Calculated properties

formula & space group & case & functional & result \\
\hline
(110) B2 RhBe surface & - & - & r2SCAN meta-GGA & E$_{ad}$ of H using r²SCAN -0.79 eV; E$_{ad}$ of S using r²SCAN -2.293 eV; r2SCAN-calculated ΔΔE_ads(H − S) 1.51 eV \\
(100) monoclinic Zr$_2$Ta$_3$Si$_4$ surface & P2$_1$/c & - & r2SCAN meta-GGA & E$_{ad}$ of H using r²SCAN -0.72 eV \\
Fe5Al4Si & P4/mmm & (105) surface & r2SCAN meta-GGA & E$_{ad}$ of H using r²SCAN -0.43 eV \\